Calculated properties

LaPtSi [I41md] was studied in DFT (r2SCAN), where its resistivity times mean free path along worst axis equals 28.0 ×10⁻¹⁶ Ω m².

Ti2MnFe [P4/mmm, tetragonal] was studied in DFT (r2SCAN), where its resistivity times mean free path along worst axis equals 9.11 ×10⁻¹⁶ Ω m² and its spin polarisation of current equals 0.0 %.

Sc3Pd2 [P4/mmm, tetragonal] was studied in DFT (r2SCAN), where its resistivity times mean free path along worst axis equals 120 ×10⁻¹⁶ Ω m².

TaCoPd [C2/m] was studied in DFT (r2SCAN), where its resistivity times mean free path along worst axis equals 32.9 ×10⁻¹⁶ Ω m².

Within DFT (r2SCAN), CuAl [P212121, orthorhombic] is found to have a resistivity times mean free path along worst axis of 23.0 ×10⁻¹⁶ Ω m².

Within DFT (r2SCAN), Sr2AlGe [P21/m] is found to have a resistivity times mean free path along worst axis of 79.9 ×10⁻¹⁶ Ω m².

SrLa3Al2 [Pmc21, orthorhombic] was studied in DFT (r2SCAN), where its resistivity times mean free path along worst axis equals 43.5 ×10⁻¹⁶ Ω m².

Ta3CrB8 [P6/mmm] was studied in DFT (r2SCAN), where its resistivity times mean free path along worst axis equals 19.7 ×10⁻¹⁶ Ω m².

LaCo2BP [I4mm, tetragonal] was studied in DFT (r2SCAN), where its resistivity times mean free path along worst axis equals 18.1 ×10⁻¹⁶ Ω m².

Within DFT (r2SCAN), CaPd5Bi2 [I4/mmm] is found to have a resistivity times mean free path along worst axis of 20.1 ×10⁻¹⁶ Ω m².

Ca4Rh3C5 [C2/m, monoclinic] was studied in DFT (r2SCAN), where its resistivity times mean free path along worst axis equals 843 ×10⁻¹⁶ Ω m².

Within DFT (r2SCAN), BaRh2Cu [R3m] is found to have a resistivity times mean free path along worst axis of 324 ×10⁻¹⁶ Ω m².